DFT results

We ran PET-OMat-S (machine-learned potential) on HfSnO4 (space group P2_12_12) and found that its volume of the unit cell is 148.7 Å³ and its number of formula units Z is 2.
We ran GGA-PBEsol on Pb3HfSn2S9 (space group Cmmm) and found that its volume of the unit cell (30 atoms) is 744.5 Å³ and its volume per atom is 24.82 Å³.
We ran MACE-MPA-0 (machine-learned potential) on SrAs2Se4 (space group P1) and found that its volume of the unit cell is 209.6 Å³ and its number of atoms in the cell is 7.
When Ti3Au4C2 (space group R-3m) is calculated with r²SCAN, the volume of the unit cell (hexagonal axes, 27 atoms) is 389.6 Å³ and the volume per atom is 14.43 Å³.
We ran HSE06+D3 on C16H4Cl4N4 (space group P-1) and found that its volume of the unit cell (28 atoms) is 368.9 Å³.
When Li3NiCoMnO6 (space group C2) is calculated with HSE06+D3, the volume of the unit cell is 192.7 Å³ and the number of atoms in the cell is 24.
When Ni5Si3 (space group C2/c) is calculated with r²SCAN, the volume of the unit cell (32 atoms) is 357.4 Å³.
We ran r²SCAN on YAl3C3 (space group P-31m) and found that its volume of the unit cell (14 atoms) is 186.2 Å³.
We ran GGA-PBEsol on YNi2In (space group R-3m) and found that its volume of the unit cell (hexagonal axes) is 208.0 Å³ and its number of atoms in the cell is 12.
We ran GGA-PBE on K2WBr5Cl (space group I4mm) and found that its volume of the unit cell (Z = 2) is 572.5 Å³.
When Ca4Bi3Sb (space group Pm-3m) is calculated with r²SCAN, the volume of the unit cell (Z = 1) is 272.2 Å³.
We ran PET-MAD-S 1.6 (machine-learned potential) on fluorite-type PtGa2 and found that its volume of the unit cell is 210.5 Å³, its number of formula units Z is 4 and its volume per atom is 17.54 Å³.
When Y2RuPtZn (space group Imm2) is calculated with HSEsol, the volume of the unit cell (Z = 2) is 196.2 Å³ and the volume per atom is 19.62 Å³.
We ran HISS+SOC on Pb3SnSeTe3 (space group P4/mmm) and found that its volume of the unit cell is 257.6 Å³ and its number of formula units Z is 1.
We ran PET-OMat-S (machine-learned potential) on GaInAsSb (space group R3m) and found that its volume of the unit cell (hexagonal axes) is 362.2 Å³ and its number of atoms in the cell is 12.
When Cd2BiAsSe6 (space group P31m) is calculated with PET-OMat-S (machine-learned potential), the volume of the unit cell is 271.3 Å³ and the number of atoms in the cell is 10.
When ZrTiN2 (space group P-3m1) is calculated with GGA-PBE, the volume of the unit cell is 45.03 Å³, the number of formula units Z is 1 and the volume per atom is 11.26 Å³.
When CoCm2(SO4)2(TeO3)2 (space group P-1) is calculated with r2SCAN+U, the volume of the unit cell is 301.1 Å³, the number of atoms in the cell is 21 and the volume per atom is 14.34 Å³.
When Sc6IrRu3Tl2 (space group I4mm) is calculated with GGA-PBEsol, the volume of the unit cell (24 atoms) is 433.7 Å³.
When K5AuI4 (space group I4/mmm) is calculated with GGA-PBEsol, the volume of the unit cell is 836.9 Å³, the number of formula units Z is 2 and the volume per atom is 41.84 Å³.
We ran r2SCAN+SOC on V2MoIr (space group P4/mmm) and found that its volume of the unit cell (4 atoms) is 55.71 Å³.
We ran GGA-PBE on ScMn4Ga4Al4 (space group I4/mmm) and found that its volume of the unit cell (Z = 2) is 388.4 Å³.
When MgScHf (space group I4mm) is calculated with r²SCAN, the volume of the unit cell (6 atoms) is 137.5 Å³.
We ran SOGGA on TiZnRhGa (space group I-4m2) and found that its volume of the unit cell (Z = 2) is 111.4 Å³.
We ran r²SCAN on CsKUBr6 (space group F-43m) and found that its volume of the unit cell is 1353 Å³ and its number of atoms in the cell is 36.
When Sc4ZrN5 (space group I4/m) is calculated with PET-OMAD-S (machine-learned potential), the volume of the unit cell (Z = 2) is 224.9 Å³.
When GeSi3 (space group P-3m1) is calculated with revPBE, the volume of the unit cell is 172.5 Å³ and the number of formula units Z is 2.
We ran SevenNet-0 (machine-learned potential) on LuInO2F2 (space group Pc) and found that its volume of the unit cell is 160.5 Å³ and its number of atoms in the cell is 12.
When V4NbC4 (space group I4/m) is calculated with r²SCAN, the volume of the unit cell (18 atoms) is 186.0 Å³ and the volume per atom is 10.33 Å³.
We ran r2SCAN+rVV10 on Cu2In2Te3S (space group C2) and found that its volume of the unit cell is 437.6 Å³ and its number of formula units Z is 2.
When LiZn2ScO4 (space group Ama2) is calculated with r²SCAN, the volume of the unit cell (Z = 4) is 385.0 Å³.
We ran r²SCAN on MoMn3B4 (space group Imm2) and found that its volume of the unit cell is 143.8 Å³ and its number of formula units Z is 2.